Computed values

AgAu₆Ge in No. 123
functional: r²SCAN
formation energy: 0.06 eV per atom

SbSiTe₃ in No. 148
functional: r2SCAN+rVV10
bulk modulus: 25 GPa

SrLaAu₁₀ in No. 47
functional: r²SCAN
quadrupole coupling size (La): 59.0 MHz
highest NQR line (La): 12.6 MHz

NbO₂I in No. 62
functional: r2SCAN+rVV10
electron effective mass: 0.83 electron masses

ZrCu₃Zn₂ in No. 194
functional: r²SCAN
states at the Fermi level: 0.46 per eV per atom

MgCdHgMnO₄ in No. 8
functional: PET-OMat-S (machine-learned potential)
remark: not the ground state; without LO-TO splitting
highest zone-center phonon: 488 cm⁻¹

Al₂B₂P₃As(112̄0) in No. 156, t_film = 7.0 Å
functional: HSE06
surface energy: 0.38 J/m²

Sr₃Mg₂In in No. 164
functional: r²SCAN
magnetic moment: 0.00 μB per atom

Ir₃Zn in No. 44
functional: r²SCAN
computed band gap with spin-orbit coupling: 0.00 eV

SiP (silicon phosphide) in No. 12
functional: HSE06
electronic permittivity: 8.12
refractive index: 2.85
birefringence: 0.533
reflectance below the gap: 0.231
electronic polarisability: 6.96 Å³ per formula unit

strontiofluorite (strontium fluoride)
functional: vdW-DF2
elastic constant C33: 115 GPa
elastic constant C44: 28.2 GPa
elastic constant C66: 28.2 GPa
lab value: C44 31.28 GPa (fluorite, single crystal, 300 K, ultrasonic)

La₃Ni₆Si₂(110) in No. 229
functional: r²SCAN
remark: on the LaNiSi side of (110), next to La
barrier to splitting adsorbed NH3 in r2SCAN: 0.54 eV
transition-state energy for splitting NH3 in r2SCAN: -0.23 eV